Q: What does DFT-r2SCAN give for SnZn5La6 (Cmmm)?
A: The Drude plasma energy ħΩ_p is 2.54 eV, the Fermi-surface rms average of vF is 2.46 ×10⁵ m/s, the figure of merit ρ0λ is 22.5 ×10⁻¹⁶ Ω m², the min. plasma freq. is 2.43 eV, the Drude plasma energy (maximum over directions) is 2.60 eV and the electrical resistivity times electron mean free path (ρ·λ) for transport along the best axis is 20.2 ×10⁻¹⁶ Ω m².

Q: What does DFT-r2SCAN give for Pd5Zn2P (Pbam)?
A: The Drude plasma energy ħΩ_p is 3.42 eV, the Fermi-surface rms average of vF is 4.47 ×10⁵ m/s, the figure of merit ρ0λ is 20.3 ×10⁻¹⁶ Ω m², the min. plasma freq. is 2.73 eV, the Drude plasma energy (maximum over directions) is 4.03 eV and the electrical resistivity times electron mean free path (ρ·λ) for transport along the best axis is 15.5 ×10⁻¹⁶ Ω m².

Q: What does DFT-r2SCAN give for AlGaCu (F-43m)?
A: The Drude plasma energy ħΩ_p is 8.48 eV, the Fermi-surface rms average of vF is 13.0 ×10⁵ m/s and the figure of merit ρ0λ is 9.10 ×10⁻¹⁶ Ω m².

Task: estimate the DFT-r2SCAN result for SnAlAu2La (P4/nmm).
Answer: Drude plasma energy ħΩ_p 4.76 eV, Fermi-surface rms average of vF 7.38 ×10⁵ m/s, figure of merit ρ0λ 17.2 ×10⁻¹⁶ Ω m², min. plasma freq. 4.35 eV, Drude plasma energy (maximum over directions) 4.95 eV and electrical resistivity times electron mean free path (ρ·λ) for transport along the best axis 15.6 ×10⁻¹⁶ Ω m²